Crystal, Space group, Functional, Result
tetragonal ZrTiGe, I4/mmm, DFT (PBEsol), unit cell volume 210.8 Å³; number of formula units Z 4; volume per atom 17.57 Å³
orthorhombic ScVO₃, Pnma, r²SCAN+U, cell volume V 206.6 Å³; number of formula units Z 4
rhombohedral CaIn₂SnO₆, R3, PET-OMat-S (machine-learned potential), "unit cell volume (hexagonal axes, Z = 3) 406.2 Å³; volume per atom 13.54 Å³"
monoclinic Ba₂Ca(PO₄)₂, C2/m, r2SCAN meta-GGA, volume of the conventional unit cell (Z = 2) 445.4 Å³
tetragonal ThSbSe, P4/nmm, DFT (PBEsol), unit cell volume (6 atoms) 154.8 Å³
orthorhombic indium monobromide, Cmcm, rev-vdW-DF2, conventional cell volume 257.4 Å³; number of atoms in the cell 8
orthorhombic InGaAlP₃, Imm2, DFT (PBE), cell volume (Z = 2) 271.0 Å³
SnAs4O12, Pbcn, r2SCAN meta-GGA, unit cell volume (68 atoms) 925.5 Å³